Compound, Symmetry, Theory, Result
TaGa2Al, No. 139, WC, cell volume 124.5 Å³; number of atoms in the cell 8; volume per atom 15.56 Å³
Ti6N5, No. 12, DFT-r2SCAN, conventional cell volume (22 atoms) 226.8 Å³
KBr2Cl, No. 166, DFT-r2SCAN, unit cell volume (hexagonal axes) 551.3 Å³; number of formula units Z 3; volume per atom 45.94 Å³
CsRbHfCl4Br2, No. 119, SevenNet-l3i5 (machine-learned potential), conventional cell volume (18 atoms) 630.2 Å³
ZrSe4, No. 125, r2SCAN+rVV10, cell volume V 239.5 Å³; number of formula units Z 2
ScSb3Se4Te2, No. 6, HSE06+D3, unit cell volume 281.8 Å³; number of atoms in the cell 10; volume per atom 28.18 Å³
ThS2, No. 164, r2SCAN+D4, conventional cell volume (Z = 1) 90.66 Å³; volume per atom 30.22 Å³
AsAl2BN4, Pm, DFT-PBE, volume of the conventional unit cell 78.14 Å³; number of formula units Z 1
PbBr2, No. 64, DFT (LDA), cell volume V 396.5 Å³; number of formula units Z 4
PbGe3Te4, No. 221, vdW-DF2, cell volume (8 atoms) 274.2 Å³
Ti2MnIn, No. 123, DFT-r2SCAN, cell volume V (Z = 1) 63.80 Å³
ZnGeSiO5, No. 15, DFT-r2SCAN, volume of the conventional unit cell (32 atoms) 342.7 Å³; volume per atom 10.71 Å³
Sn3Ge3Se5Te, No. 156, MACE-MPA-0 (machine-learned potential), volume of the conventional unit cell (Z = 1) 320.9 Å³
Cs5Bi2, R-3m, DFT-r2SCAN, unit cell volume (hexagonal axes) 2384 Å³; number of atoms in the cell 42
Ag2ZnAsS4, No. 121, DFT-PBEsol, unit cell volume 344.6 Å³; number of formula units Z 2
BaSrGe6, Fm-3m, PET-MAD-S 1.6 (machine-learned potential), cell volume V 748.8 Å³; number of formula units Z 4; volume per atom 23.40 Å³
chalcopyrite ZnSnAs2, -, revPBE+D3, volume of the conventional unit cell (Z = 4) 397.1 Å³
Co2Mg11, No. 217, DFT-PBEsol, unit-cell volume 986.4 Å³; number of atoms in the cell 52; volume per atom 18.97 Å³
In3GaSe4, No. 221, HISS, unit cell volume 190.8 Å³; number of formula units Z 1
ZnS, No. 186, DFT-PBEsol, unit-cell volume (28 atoms) 538.8 Å³
RbZnBr3, No. 194, DFT-PBEsol, volume of the unit cell (10 atoms) 294.9 Å³
Co4HfTaSi4, Cmmm, DFT-r2SCAN, cell volume (20 atoms) 254.9 Å³; volume per atom 12.74 Å³
TiCoSi, P-62m, PET-OMat-S (machine-learned potential), unit-cell volume (Z = 3) 116.7 Å³
rhombohedral Bi2Se3, R-3m, DFT-PBE, volume of the unit cell (hexagonal axes) 481.6 Å³; number of atoms in the cell 15
Mo3Pt5, No. 65, DFT-PBEsol, unit-cell volume (Z = 2) 239.5 Å³
FeTiF7, No. 98, r2SCAN+U, cell volume 1083 Å³; number of atoms in the cell 72
Pt5InP, No. 123, DFT-r2SCAN, unit cell volume 110.3 Å³; number of formula units Z 1
Ca2PdCuP2, No. 187, AM05, volume of the conventional unit cell (Z = 1) 112.5 Å³
Y4AlSiNO8, No. 14, DFT-r2SCAN, cell volume V (60 atoms) 808.7 Å³
Zn2CdO3, Cmc21, DFT-r2SCAN, unit cell volume (Z = 4) 314.4 Å³; volume per atom 13.10 Å³
LaCu3Al2, No. 191, DFT (LDA), unit cell volume 95.34 Å³; number of atoms in the cell 6; volume per atom 15.89 Å³
LuBO3, No. 176, PBE0, cell volume V (10 atoms) 141.0 Å³; volume per atom 14.10 Å³